SrIrGa4 [Pmma]
functional: r2SCAN meta-GGA
mean Bader basin volume (Sr): 18.6 Å³
mean Bader basin volume (Ir): 23.3 Å³
mean Bader basin volume (Ga): 18.7 Å³

TlNi(SO4)2 [C2/m]
functional: r2SCAN+U
mean Bader basin volume (Tl): 29.8 Å³
mean Bader basin volume (Ni): 8.0 Å³
mean Bader basin volume (S): 3.6 Å³
mean Bader basin volume (O): 14.9 Å³

IrAgZn6 [Pmm2]
functional: r2SCAN meta-GGA
mean Bader basin volume (Ir): 20.4 Å³
mean Bader basin volume (Ag): 17.5 Å³
mean Bader basin volume (Zn): 12.6 Å³

LaPaPt2Ge2 [P-3m1]
functional: r2SCAN meta-GGA
mean Bader basin volume (La): 22.0 Å³
mean Bader basin volume (Pa): 19.6 Å³
mean Bader basin volume (Pt): 24.3 Å³
mean Bader basin volume (Ge): 19.8 Å³

Ba2Ca2Mg [I4/mmm]
functional: r2SCAN meta-GGA
mean Bader basin volume (Ba): 40.4 Å³
mean Bader basin volume (Ca): 50.4 Å³
mean Bader basin volume (Mg): 51.2 Å³

La2Zn [Pnma]
functional: r2SCAN meta-GGA
mean Bader basin volume (La): 28.7 Å³
mean Bader basin volume (Zn): 31.1 Å³

Bi4Cu4S9 [Pnma]
functional: r2SCAN meta-GGA
mean Bader basin volume (Bi): 22.8 Å³
mean Bader basin volume (Cu): 13.3 Å³
mean Bader basin volume (S): 24.3 Å³

LaRh2Al2 [I4/mmm]
functional: r2SCAN meta-GGA
mean Bader basin volume (La): 21.2 Å³
mean Bader basin volume (Rh): 27.2 Å³
mean Bader basin volume (Al): 9.6 Å³

Mg3Cu2 [P-3m1]
functional: r2SCAN meta-GGA
mean Bader basin volume (Mg): 7.7 Å³
mean Bader basin volume (Cu): 33.4 Å³

LaIr5P2 [Immm]
functional: r2SCAN meta-GGA
mean Bader basin volume (La): 18.4 Å³
mean Bader basin volume (Ir): 17.1 Å³
mean Bader basin volume (P): 11.8 Å³

CoPd2Pt6 [P-6m2]
functional: r2SCAN meta-GGA
mean Bader basin volume (Co): 10.4 Å³
mean Bader basin volume (Pd): 14.2 Å³
mean Bader basin volume (Pt): 16.0 Å³

KAuS5 [Ibam]
functional: r2SCAN meta-GGA
mean Bader basin volume (K): 21.8 Å³
mean Bader basin volume (Au): 26.7 Å³
mean Bader basin volume (S): 26.2 Å³